Calculations on Y5Ru2Te2 (Cmce) with r²SCAN+rVV10 yield a mean net atomic charge of Y from Bader analysis of 1.55 e, a mean net atomic charge of Ru from Bader analysis of -2.39 e and a mean net atomic charge of Te from Bader analysis of -1.49 e.
Calculations on KNaFeCl₄ (P2₁) with r²SCAN+U+rVV10 yield a net magnetic moment μ of 0.00 Bohr magnetons per atom.
Calculations on Hg₂CdTeS₂ (Cc) with r²SCAN+rVV10 yield a volumetric mass density of 6.92 g cm⁻³, a ΔE vs. competing phases of 55 meV/atom and an E_coh per atom of 2.24 eV atom⁻¹.
Calculations on Gd₂(CN₂)₃ (R-3c) with DFT-r2SCAN yield a Neel temperature of 6.5 K, a magnetic ordering temperature in the mean-field approximation of 10 K, a Curie–Weiss temperature of -9.1 K, a magnon bandwidth W of 0.75 meV and a maximum spin-wave velocity of 0.27 km/s.
With DFT-r2SCAN, we obtain for SrHfGeO₅ (C2/c) a volumetric mass density of 6.22 g cm⁻³, a ΔE vs. competing phases of -16 meV/atom and an E_coh per atom of 6.30 eV atom⁻¹.
Calculations on TlFeO3 (R3c) with r²SCAN+U yield a volumetric mass density of 8.70 g cm⁻³ and a ΔE vs. competing phases of 32 meV/atom.
In the lab, ScB2 (P6/mmm) shows a resistivity of 55 μΩ cm (293 K, approximate, read from a figure). With DFT-PBEsol, we obtain for AlB2-type scandium diboride a bulk resistivity at room temperature of 7.6 micro-ohm cm.
With DFT-r2SCAN, we obtain for Zr5Sn3Si (P63/mcm) a percentage change in lattice constant a for a volume change of 1% of 0.31 and a Δc/c (%) per 1% ΔV/V of 0.37.
With r²SCAN+U shifted to the HSE06 gap, we obtain for RbCeZn₂Br₈ (R-3) a refractive index extrapolated to infinite wavelength of 1.74, a high-frequency relative permittivity of 3.03, a refractive index n (λ = 589 nm) of 1.77, a long-wavelength refractive-index anisotropy of 0.015, a birefringence Δn at 589 nm of 0.017 and an Abbe's number of 39.
With DFT-r2SCAN, we obtain for NiIr (P-6m2) an Im ε_inter at ħω = 3 eV of 18 and an Im ε_inter at ħω = 5 eV of 6.2.
With HISS, we obtain for Sr4ZrPb3O12 (P-1) a calculated band gap Eg of 2.77 eV.
With DFT-r2SCAN, we obtain for NaMgAs (P4/nmm) an rms atomic displacement of sodium per Cartesian direction at 0 K of 0.082 angstrom, an rms atomic displacement of magnesium per Cartesian direction at 0 K of 0.058 angstrom and an rms atomic displacement of arsenic per Cartesian direction at 0 K of 0.044 angstrom.
Calculations on Ti2RuZn (P4/mmm) (+2% uniaxial strain along [001], other dimensions held) with DFT-HSE06 yield a lowest optical phonon frequency at Γ (imaginary shown as negative) of 150.4 cm^-1.
With DFT-PBEsol, we obtain for RbClF₆ (R-3m) an average volume per atom of 16.2 Å³/atom.
Calculations on Nb₂VSi₂ (P4/mbm) with DFT-r2SCAN yield a Nb magnetic moment of -0.10 μ_B and a V magnetic moment of 1.07 μ_B.
Calculations on Sc₂ZrAu₂ (P4/mbm) with DFT-r2SCAN yield a real part of the dielectric function at 633 nm of -6.3 and an imaginary part of the dielectric constant at a wavelength of 633 nm of 17.
Calculations on YLuZr (P3m1) with DFT-PBEsol yield an average volume per atom of 26.3 Å³/atom.
Calculations on K₂Cu₂NpSe₄ (C2/m) with r²SCAN+rVV10 yield a largest magnetic moment from the spin density integrated over an atomic sphere of 3.12 μ_B.
Calculations on Na₆HCl₅ (C2/m) with DFT-r2SCAN yield a mean Bader basin volume V_Bader of Na of 9.4 Å^3, a mean Bader basin volume V_Bader of H of 23.2 Å^3 and a mean Bader basin volume V_Bader of Cl of 34.6 Å^3.
Calculations on KGd(CO3)F2 (Fddd) with DFT-r2SCAN yield a hole effective mass along the c axis of 5.1 mₑ, an effective mass of holes in the b direction of 26 mₑ and an a-axis hole mass mh,a of 30 mₑ.
Calculations on LaGd₃O₄Br₄ (Amm2) with r²SCAN+rVV10 yield a mean Bader basin volume V_Bader of La of 19.1 Å^3, a mean Bader basin volume V_Bader of Gd of 15.7 Å^3, a mean Bader basin volume V_Bader of O of 12.3 Å^3 and a mean Bader basin volume V_Bader of Br of 32.7 Å^3.
With r²SCAN shifted to the HSE06 gap + spin-orbit coupling, we obtain for NaUO₃Cl (P2₁/m) a direct optical absorption onset E_onset at 1 μm⁻¹ of 3.44 eV, a calculated excess of the optical onset over the energy gap of 0.12 eV, a direct optical absorption onset E_onset at 10 μm⁻¹ of 3.71 eV, a direct optical absorption coefficient α at λ = 589 nm of 0.00 per μm and a theoretical maximum power conversion efficiency of a 0.5 μm thick solar cell from direct absorption of 1.4 %.
Calculations on Li on Mg's site in calcium ferrite-type MgAl2O4 (Pnma) with r²SCAN with HSE06 band edges (remark: further charges may be stable) yield an acceptor level (-/0) above Ev of 1.36 eV and an acceptor level (-/0) below Ec of 5.77 eV.
With r²SCAN+rVV10, we obtain for C₆H₆MnN₄S₂ (P2₁/c) a largest magnetic moment from the spin density integrated over an atomic sphere of 4.06 μ_B and an energy of the most stable non-altermagnetic spin configuration with respect to the most stable altermagnetic one of -9.2 meV per magnetic atom.
Calculations on ZrNi₄Zn (F-43m) with DFT-r2SCAN yield a transition temperature Tc calculated with μ* set to 0.10 of 0.00 K and a transition temperature Tc calculated with μ* set to 0.16 of 0.00 K.
Calculations on Ag₂CdSiSe₄ (I-42m) (uniaxial strain ε = +0.5% along [001]) with B3LYP+SOC yield a lowest optical phonon frequency at Γ (imaginary shown as negative) of 37.39 cm^-1.
Calculations on La₄Se₃S₃ (Pm) (superlattice period 1 + 1) with PET-OMat-S (machine-learned potential) yield an E_form of -2.05 eV atom⁻¹.
With r²SCAN+U, we obtain for LiCrF₄ (P2₁/c) a convex hull distance ΔE_hull of 6 meV/atom and a volumetric mass density of 3.54 g cm⁻³.
Calculations on positive charge carriers (holes) in BaSrTiS₄ (P2₁/m) with r²SCAN + spin-orbit coupling yield an absolute Seebeck coefficient S(T = 300 K) at doping level N = 1e+18 cm⁻³ of 646 μV K⁻¹, an absolute Seebeck coefficient S(T = 300 K) at doping level N = 1e+19 cm⁻³ of 447 μV K⁻¹, an absolute Seebeck coefficient S(T = 300 K) at doping level N = 1e+20 cm⁻³ of 249 μV K⁻¹ and an absolute Seebeck coefficient S(T = 300 K) at doping level N = 1e+21 cm⁻³ of 73 μV K⁻¹.
With DFT-r2SCAN, we obtain for Ra3CaAm2O9 (P-3m1) a convex hull distance ΔE_hull of 0.0 meV/atom, an E_coh per atom of 5.36 eV atom⁻¹, a volumetric mass density of 8.91 g cm⁻³ and a ΔHf (incl. SOC) of -3.003 eV atom⁻¹.
With r²SCAN+rVV10 shifted to the HSE06 gap, we obtain for K₂Cu₂ThSe₄ (C2/m) a refractive index along c* at a wavelength of 589 nm of 2.56, a refractive index at 589 nm for light polarized along b of 2.74 and a real part of the refractive index for E ∥ a at 589 nm of 2.88.
With DFT-r2SCAN, we obtain for NpIr₂ (Fd-3m) a L* (CIELAB colour) of 83, a color coordinate a* of 1, a b* coordinate in CIELAB colour space of 2 and a CIELAB chroma C* of 2.